Compound & Space group & Case & Method & Remark & Result \\
\hline
Ni3Sn4 & C2/m & dilute Al solute & r²SCAN & it replaces Sn & enthalpy of dissolution per solute atom at saturation 0.67 eV; solute relaxation volume -6.1 Å³ per solute atom \\
Zn(NH3)CO3 & Pna2_1 & N_O defect, lattice site 4a (0.01 0.11 0.72), host decomposition products as atomic reservoirs & r²SCAN+rVV10 with HSE06 band edges & - & formation energy ΔEf with the Fermi level at the center of the bandgap 1.95 eV \\
hafnium manganese germanide (HfMn4Ge6) & Fmm2 & - & r²SCAN & - & Drude plasma energy ħΩ_p 1.59 eV; rms electron group velocity at EF 1.65 ×10⁵ m/s; ρ0λ product 35.8 ×10⁻¹⁶ Ω m²; minimum plasma energy ħω_p 1.46 eV; max. plasma freq. 1.76 eV; electrical resistivity times electron mean free path (ρ·λ) for transport along the best axis 32.2 ×10⁻¹⁶ Ω m² \\
beryllium zinc lead arsenide (BeZnPb2As4) & I-42m & - & HSE & - & calculated electronic band gap 0.00 eV \\
copper titanate & P2_1/c & - & r²SCAN+U & - & ΔEf -2.24 eV per atom \\
Zr4MnGa3 intermetallic & Pmm2 & - & r²SCAN & - & d ln M/d ln V 1.11; bulk modulus B 110 GPa \\
CsRb5Te3 & Pnma & - & HSEsol & - & calculated minimum vertical gap between the valence and conduction bands 2.39 eV; mass density 3.71 g cm⁻³ \\
FeSbTe & P2/m & - & r²SCAN & - & bandgap calculated with spin–orbit coupling (SOC) 0.00 eV \\